Simulation summary

Formula; Symmetry; System; Method; Remark; Result
Sc3Pt4Zn; P4/mmm; -; G0W0@r2SCAN; -; "hot-electron lifetime at 2 eV (G0W0) 6.5 fs; G0W0 electron inelastic mean free path at 2 eV 1.4 nm; G0W0 electron inelastic mean free path at 5 eV 0.6 nm; G0W0 hole lifetime at 2 eV 7.7 fs; hole λ_inel (2 eV, G₀W₀) 4.6 nm"
WTa; Fd-3m; Al at infinite dilution; r²SCAN; it replaces Ta; "enthalpy of solution at saturation 0.86 eV; solute relaxation volume -2.2 Å³ per solute atom"
Y2Se3 (yttrium sesquiselenide); Fddd; Li in an interstitial position (Li_{i}); r2SCAN+rVV10 with HSE06 band edges; -; "(+/0) charge transition level above the VBM 2.05 eV; (+/0) charge transition level below the CBM 0.03 eV"
Cu3Nb; Fm-3m; -; LAK; -; "reflectance R at λ = 589 nm 53.82 %; refractive index at 589 nm 2.669; imaginary part of the refractive index at 589 nm 3.108; refractive index at 193 nm 1.733; imaginary part of the refractive index at 193 nm 2.054"